DFT results

r²SCAN run on monoclinic AgHf(BO₃)₂ in C2/c finished: O 2p PDOS per atom integrated over occupied states = 4.9, centroid of the occupied O 2p PDOS (E_VBM = 0) = -3.54 eV
r²SCAN run on trigonal SrMgZn₂Ge₂ in P-3m1, -0.8% biaxial strain parallel to (0001) finished: lowest optical phonon frequency at Γ (imaginary shown as negative) = 51.36 cm-1
r²SCAN run on hexagonal Hf₄CuInN₂ in P-6m2 finished: In quadrupolar coupling constant C_Q (absolute value) = 409 MHz, In NQR frequency ν_NQR (highest line) = 68.1 MHz, N-site V_zz = -0.40 ×10²¹ V/m², electric field gradient asymmetry η at the nitrogen nucleus = 0.00, N quadrupolar coupling constant C_Q (absolute value) = 0.198 MHz, N NQR frequency ν_NQR (highest line) = 0.148 MHz
r²SCAN+U run on orthorhombic FeGe₂O₄ in Imma finished: θ_CW = -31 K
r²SCAN run on trigonal TaMn₃ in P3m1 finished: shear modulus G = 103 GPa, Young's modulus of elasticity = 234 GPa
r²SCAN run on triclinic InGa₃Sn in P-1 finished: elastic tensor component C45 = -3.5 GPa, elastic tensor component C46 = -2.6 GPa, elastic tensor component C56 = -6.6 GPa
r²SCAN+rVV10 run on trigonal BaCu₂GeSe₄ in P3₁21 finished: mean Bader charge on barium atoms = 1.46 e, mean Bader charge on copper atoms = 0.40 e, mean Bader charge on germanium atoms = 0.99 e, mean Bader charge on selenium atoms = -0.81 e
r²SCAN+U run on rhombohedral CoSn(BO₃)₂ in R-3 finished: average on-site IFC (Co) = 162 N/m, average on-site IFC (Sn) = 421 N/m, average on-site IFC (B) = 621 N/m, average on-site IFC (O) = 349 N/m
r²SCAN+U run on triclinic TiV₇O₁₂ in P1 finished: m_e* at 7° from the (010) plane normal = 9.9 m0, effective mass m_n* for electrons 8° away from [10−1] = 22 m0, effective mass m_n* for electrons 16° away from [101] = 31 m0
LAK run on tetragonal ordered Ga₀.₇₅Al₀.₂₅P in P-4m2, -0.75% biaxial strain parallel to (001) finished: computed band-gap energy = 2.25 eV
r²SCAN run on La3Au4In4 in Immm finished: ε″ (interband, 0.5 eV) = 60, ε″ (interband, 0.75 eV) = 40, ε″ (interband, 1 eV) = 37, ε″ (interband, 1.25 eV) = 28, ε″ (interband, 1.5 eV) = 21, ε″ (interband, 2 eV) = 22
r²SCAN+D3(BJ) run on rhombohedral Lu₂N in R-3m finished: C33 = 202.4 GPa, C44 = 24.17 GPa, polycrystalline Poisson's ratio ν (Hill average) = 0.302, longitudinal wave speed c_L in a polycrystal = 3.841 km/s, v_t (polycrystal) = 2.045 km/s, Debye temperature from elastic constants = 257.8 K
r²SCAN run on cubic ordered Ba₀.₈₇₅Sr₀.₁₂₅ in Fm-3m finished: elastic tensor component C11 = 9.9 GPa, elastic tensor component C12 = 7.7 GPa, elastic tensor component C44 = 8.5 GPa
r²SCAN+rVV10 run on triclinic C₁₂H₁₇AlK₄O₁₈ in P-1 finished: CBM effective mass = 14.00 m0
HSE run on tetragonal TaMo₅Rh₂ in P-4m2 (remark: doubtful: it includes the strain energy of another functional's geometry) finished: E_f = -0.05 eV atom⁻¹
r²SCAN run on tetragonal Ca₂Pt₄InAl₃ in P-4m2 (remark: elastically unstable) finished: elastic tensor component C11 = 128 GPa, elastic tensor component C12 = 77.3 GPa, elastic tensor component C13 = 107 GPa, elastic tensor component C33 = 146 GPa, elastic tensor component C44 = 27.1 GPa, elastic tensor component C66 = -2.1 GPa